Calculated properties

According to r²SCAN+rVV10, monoclinic C₈H₁₆Au₂N₈Zn in C2/m has a unit cell volume (70 atoms) of 714.7 Å³.